Calculated properties

## HfSeTe (space group Cm)
PBE+D3(BJ) results
volume of the conventional unit cell (24 atoms): 640.3 Å³

## WHfSi2O8 (space group Imm2)
PBEsol results
unit-cell volume (24 atoms): 236.2 Å³